Calculated properties

LDA run on ordered Pd₂Ge₀.₇₅Si₀.₂₅ (space group #25) finished: unit cell volume = 169.8 Å³, number of atoms in the cell = 12
r2SCAN+rVV10 run on Bi₂W₂O₉ (space group #60) finished: unit cell volume = 690.0 Å³, number of formula units Z = 4
r2SCAN+D3(BJ) run on cadmium aluminate (space group #62) finished: unit cell volume (Z = 4) = 260.5 Å³
MACE-MPA-0 (machine-learned potential) run on Hf₂NbVN₄ (space group #8) finished: unit cell volume = 175.8 Å³, number of formula units Z = 2, volume per atom = 10.99 Å³
GGA-PBEsol run on pyrite-type CdSe2 (space group Pa-3) finished: unit cell volume (Z = 4) = 289.1 Å³
r2SCAN+D3(BJ) run on NbW (space group #65) finished: unit cell volume (Z = 2) = 66.13 Å³
GGA-PBEsol run on NiInAs (space group #129) finished: unit cell volume (Z = 2) = 103.4 Å³, volume per atom = 17.23 Å³
PET-OMAD-S (machine-learned potential) run on Zr3Pd4BiAs3 (space group I222) finished: unit cell volume (22 atoms) = 460.2 Å³, volume per atom = 20.92 Å³
LAK run on AlSbP₂Cl₂ (space group #10) finished: unit cell volume = 139.2 Å³, number of formula units Z = 1
r²SCAN run on chalcopyrite cadmium silicon arsenide (space group #122) finished: unit cell volume = 382.7 Å³, number of atoms in the cell = 16, volume per atom = 23.92 Å³
HSE run on double perovskite Sr₂CoNbO₆ (space group #225) finished: unit cell volume (40 atoms) = 464.4 Å³
r²SCAN run on Ba2FeBiO6 (space group Fm-3m) (remark: not the ground state) finished: unit cell volume (Z = 4) = 568.9 Å³
GGA-PBE run on Ag₆InSn (space group #25) finished: unit cell volume = 158.4 Å³, number of formula units Z = 1
r²SCAN run on CeZnAsN (space group #166) finished: unit cell volume (hexagonal axes) = 436.8 Å³, number of formula units Z = 6
r2SCAN+D4 run on Sb4Te2S (space group R-3m) finished: unit cell volume (hexagonal axes, Z = 3) = 646.2 Å³
SevenNet-l3i5 (machine-learned potential) run on Li₄ZrS₃O (space group #36) finished: unit cell volume = 646.7 Å³, number of formula units Z = 4